First-principles data

compound & space group & functional & result \\
\hline
ScV$_2$Ni$_2$N$_5$ & No. 65 & MACE-MPA-0 (machine-learned potential) & cell volume (20 atoms) 282.4 Å³ \\
MnScTiO$_5$ & No. 4 & r2SCAN+U & cell volume 700.2 Å³; number of formula units Z 8 \\
Ba$_8$Sr$_7$Ca$_8$EuMo$_8$O$_{48}$ & No. 1 & HSEsol & cell volume (Z = 1) 1107 Å³ \\
SnSi$_2$O$_6$ & No. 21 & DFT-PBEsol & cell volume (18 atoms) 294.2 Å³; volume per atom 16.35 Å³ \\
GdThSi$_4$ & No. 191 & DFT (r2SCAN) & cell volume 118.8 Å³; number of formula units Z 1; volume per atom 19.80 Å³ \\
Y$_3$Pd$_2$Zn & No. 123 & PET-OMat-S (machine-learned potential) & cell volume 132.8 Å³; number of formula units Z 1 \\
In2SbTe & R-3m & DFT (r2SCAN) & cell volume (hexagonal axes, 12 atoms) 348.5 Å³ \\
La7LuSi8O28 & P1 & DFT (r2SCAN) & cell volume (44 atoms) 595.7 Å³ \\
Ir$_6$GeAs & No. 166 & PET-OMat-S (machine-learned potential) & cell volume (hexagonal axes, Z = 3) 366.4 Å³ \\
CrMoCN & P-6m2 & DFT-PBEsol & cell volume 71.86 Å³; number of formula units Z 2 \\
Mg$_4$SnSiO$_8$ & No. 156 & DFT (LDA) & cell volume 154.6 Å³; number of formula units Z 1 \\
cubic BaSnO3 & Pm-3m & PET-MAD-S 1.6 (machine-learned potential) & cell volume (5 atoms) 70.47 Å³ \\
YInN$_2$ & No. 141 & PET-OMAD-S (machine-learned potential) & cell volume 216.0 Å³; number of atoms in the cell 16 \\
Ti$_3$VWC$_5$ & No. 160 & PET-OMat-S (machine-learned potential) & cell volume (hexagonal axes) 299.9 Å³; number of atoms in the cell 30 \\
Cr3Co4Ge2 & P-3m1 & DFT-PBEsol & cell volume (Z = 1) 101.4 Å³ \\
RbKNaTe$_3$ & No. 38 & r2SCAN+rVV10 & cell volume (24 atoms) 962.6 Å³ \\
Pd$_7$Au$_2$O$_{10}$ & No. 80 & DFT (r2SCAN) & cell volume (Z = 4) 993.3 Å³ \\
C$_{16}$H$_{16}$N$_2$S$_4$ & No. 2 & rVV10 & cell volume 401.6 Å³; number of atoms in the cell 38; volume per atom 10.57 Å³ \\
MgZrRh & P4/nmm & AM05 & cell volume 107.4 Å³; number of atoms in the cell 6; volume per atom 17.90 Å³ \\
Ti2Pt & I4/mmm & hybrid DFT (HSE06) & cell volume (6 atoms) 94.52 Å³ \\
Ba$_8$MgGa$_2$ & No. 44 & DFT (r2SCAN) & cell volume (Z = 2) 1006 Å³ \\
Hg$_2$W$_2$O$_7$ & No. 13 & DFT (r2SCAN) & cell volume 333.3 Å³; number of formula units Z 2 \\
W$_2$Co$_3$PtNi$_2$ & No. 25 & PET-OMat-S (machine-learned potential) & cell volume (8 atoms) 99.64 Å³; volume per atom 12.46 Å³ \\
Au2MnAl & Fm-3m & DFT (r2SCAN) & cell volume 257.9 Å³; number of atoms in the cell 16 \\